At the r2SCAN level, LaRh2B2C (I4/mmm) shows a CIELAB lightness L* of 75, an a* (CIELAB colour) of 0.00, a b* value of -1 and a CIELAB chroma C* of 1.